Computed values

| Crystal | Space group | Functional | Remark | Net moment [μB/formula unit] |
|---|---|---|---|---|
| Bi(IO₃)₂Cl | C2 | vdW-DF3-opt2 | - | 0.00 |
| Li₂GdPt₂As₂ | R3̄m | r²SCAN | the magnetic order is undecided | 0.00 |
| caesium hexafluorocobaltate(IV) | Fm3̄m | r²SCAN | doubtful: the run may have ended in a false, metastable or unconverged electronic or spin state | 5.00 |
| HfFe₅ | P2/m | HSE06 | another spin order may be lower | 12.78 |
| CdCoAl₄O₈ | F4̄3m | r²SCAN | another spin order may be lower | 3.00 |
| Lu₅NiPb₃ | P6₃/mcm | r²SCAN | - | 0.00 |
| Ca₄MnO₅ | I4/m | r²SCAN | - | 0.00 |
| Y5Ge3 | P63/mcm | PBEsol | - | 0.00 |
| Li₃Pd₁₃ | Amm2 | r²SCAN | - | 0.00 |
| β-ErH2 | Fm-3m | HSE06 | other calculations of this phase find no net moment | 2.74 |
| HfMnSi₂ | Pmn2₁ | PW91 | another spin order may be lower | 1.01 |
| ScTi3N5 | C2/m | r²SCAN | - | 0.00 |
| BeGeF₄ | Pmn2₁ | PBEsol | - | 0.00 |
| Sb₂O(SO₄)₂ | P4₁2₁2 | r²SCAN+rVV10 | - | 0.00 |
| caesium aluminate | Fd3̄m | r²SCAN | - | 0.00 |
| Ni₇Ga₅ | Immm | r²SCAN | the magnetic order is undecided | 0.54 |
| Ta₅MnRu₄ | P4/mmm | r²SCAN | - | 0.00 |
| cubic zirconium oxide sulfide | - | r²SCAN+rVV10 | - | 0.00 |
| Li₆LaCeBi₄ | C2/m | HSE06 | another spin order may be lower | 1.00 |
| Rh₃B | Pnma | r²SCAN | - | 0.4 |
| LaIr₂Ge₂ | P4/nmm | r²SCAN | - | 0.00 |
| rubidium niobate | P4mm | r²SCAN | - | 0.00 |
| LiSr₄Mo₃O₁₂ | Im3̄m | r²SCAN+U | - | 3.0 |
| TaReS2Se2 | P3m1 | SCAN | - | 0.00 |